Simulation summary

[r2SCAN+rVV10] monoclinic BiScS3(10-1) slab [#11], terminated by S over ScS: surface relaxation Δz of the outer S atoms (relative to the slab center, outward positive) = 0.05 Å
[r²SCAN] monoclinic CaGa4(110) slab [#12], terminated by half a plane of Ca over Ga: surface relaxation Δz of the outer Ca atoms (relative to the slab center, outward positive) = -0.55 Å
[r²SCAN] orthorhombic Sc4C2As(100) slab [#63], terminated by Sc4C2As over Sc4C2As: surface relaxation Δz of the outer C atoms (relative to the slab center, outward positive) = -0.37 Å, surface relaxation Δz of the outer As atoms (relative to the slab center, outward positive) = 0.16 Å
[r2SCAN+rVV10] orthorhombic GeSb2Te4(100) slab [#55], terminated by Sb over Te and Te: surface relaxation Δz of the outer Sb atoms (relative to the slab center, outward positive) = 0.01 Å